Sc2Ni3MnGe4 (P-4m2) was studied in DFT-PBEsol (remark: doubtful; another spin order may be lower), where its total magnetic moment equals 1.89 μB per formula unit.
Within DFT-r2SCAN, MgPd8Sn2 (Immm) is found to have a total magnetic moment of 0.00 μB per formula unit.